Calculated properties

formula & space group & functional & result \\
\hline
RbSb₂ & C2/m & DFT (r2SCAN) & total spin moment per formula unit 0.00 μB \\
LaCu₂Si & P6₃/mmc & DFT (r2SCAN) & total spin moment 0.6 μB/formula unit \\